First-principles data

According to r²SCAN, AuIrNb2 (P4/mmm, No. 123) has an energy above hull of 8 meV/atom, a cohesive energy of 6.25 eV/atom, a states at Fermi level of 0.67 per eV per atom, an unenhanced Sommerfeld coefficient of 6.32 mJ/(mol K²), a density of 14.38 g/cm³ and a formation energy with spin-orbit coupling of -0.417 eV/atom.
According to r²SCAN, Zn5Au6Mg (Cmmm, No. 65) has an energy above hull of 9 meV/atom, a cohesive energy of 2.76 eV/atom, a states at Fermi level of 0.23 per eV per atom, an unenhanced Sommerfeld coefficient of 6.4 mJ/(mol K²), a density of 13.35 g/cm³ and a formation energy with spin-orbit coupling of -0.295 eV/atom.
At the r²SCAN level, Sr2Mg16Al (R3m) shows an energy above hull of 17 meV/atom, a cohesive energy of 1.87 eV/atom, a states at Fermi level of 0.44 per eV per atom, an unenhanced Sommerfeld coefficient of 19.8 mJ/(mol K²) and a density of 2.05 g/cm³.
At the r²SCAN level, CrCo3N4 (I-42m, No. 121) shows an energy above hull of 123 meV/atom, a cohesive energy of 4.70 eV/atom, a states at Fermi level of 0.29 per eV per atom, an unenhanced Sommerfeld coefficient of 5.36 mJ/(mol K²) and a density of 5.92 g/cm³.
At the r²SCAN level, Sc4Ge3 (I-43d, No. 220) shows an energy above hull of 0.0 meV/atom, a cohesive energy of 4.89 eV/atom, a states at Fermi level of 0.11 per eV per atom, an unenhanced Sommerfeld coefficient of 1.89 mJ/(mol K²) and a density of 4.69 g/cm³.
At the r²SCAN level, Al2MgCa6 (Immm, No. 71) shows an energy above hull of 44 meV/atom, a cohesive energy of 2.51 eV/atom, a states at Fermi level of 0.82 per eV per atom, an unenhanced Sommerfeld coefficient of 17.46 mJ/(mol K²) and a density of 1.74 g/cm³.
According to r²SCAN, PtPdY2 (Pmc21, No. 26) has an energy above hull of 0.0 meV/atom, a cohesive energy of 5.65 eV/atom, a states at Fermi level of 0.62 per eV per atom, an unenhanced Sommerfeld coefficient of 5.80 mJ/(mol K²), a density of 8.99 g/cm³ and a formation energy with spin-orbit coupling of -1.130 eV/atom.
According to r²SCAN, PdCuLa2O6 (R-3, No. 148) has an energy above hull of 7 meV/atom, a cohesive energy of 5.52 eV/atom, a states at Fermi level of 0.20 per eV per atom, an unenhanced Sommerfeld coefficient of 4.8 mJ/(mol K²) and a density of 7.41 g/cm³.
At the r²SCAN level, SmScGe (I4/mmm) shows an energy above hull of 0.0 meV/atom, a states at Fermi level of 0.51 per eV per atom, an unenhanced Sommerfeld coefficient of 3.60 mJ/(mol K²), a density of 6.15 g/cm³ and a net moment without 4f moments of 0.97 μB per formula unit.
According to r²SCAN, ZrScLa2O (P4/mmm, No. 123) has an energy above hull of 70 meV/atom, a cohesive energy of 5.30 eV/atom, a states at Fermi level of 0.37 per eV per atom, an unenhanced Sommerfeld coefficient of 4.35 mJ/(mol K²) and a density of 5.99 g/cm³.
According to r2SCAN+rVV10, TaTe3 (P21/m, No. 11) has an energy above hull of 20 meV/atom, a cohesive energy of 4.29 eV/atom, a states at Fermi level of 0.19 per eV per atom, an unenhanced Sommerfeld coefficient of 1.76 mJ/(mol K²), a density of 8.49 g/cm³ and a formation energy with spin-orbit coupling of -0.317 eV/atom.
According to r²SCAN, Ni2Mn (C2/m, No. 12) has an energy above hull of 54 meV/atom, a cohesive energy of 4.36 eV/atom, a states at Fermi level of 0.47 per eV per atom, an unenhanced Sommerfeld coefficient of 3.36 mJ/(mol K²) and a density of 8.25 g/cm³.